In<sub>5</sub>MgSn [P4/mmm, no. 123] | r2SCAN | ⟨V<sub>Bader</sub>⟩(Mg) 8.6 Å3 | ⟨V<sub>Bader</sub>⟩(In) 29.1 Å3 | ⟨V<sub>Bader</sub>⟩(Sn) 31.6 Å3
AlBaPd [Pbcm, no. 57] | r2SCAN | ⟨V<sub>Bader</sub>⟩(Ba) 29.1 Å3 | ⟨V<sub>Bader</sub>⟩(Pd) 30.3 Å3 | ⟨V<sub>Bader</sub>⟩(Al) 15.9 Å3